## HfZrO₄ (HZO) (No. 7), H interstitial defect paired with an O-site vacancy, ordered alloy
HSE06 hybrid DFT results
remark: the atom fills the vacancy
(3+/1+) charge transition level above the VBM: 2.46 eV
(3+/1+) charge transition level below the CBM: 3.13 eV
(1+/1-) charge transition level above the VBM: 4.90 eV
(1+/1-) charge transition level below the CBM: 0.68 eV

## Ba₂LaNbO₆ (No. 12), Zr replacing La
DD-RSH-CAM results
(2+/1+) charge transition level above the VBM: 1.23 eV
(2+/1+) charge transition level below the CBM: 4.51 eV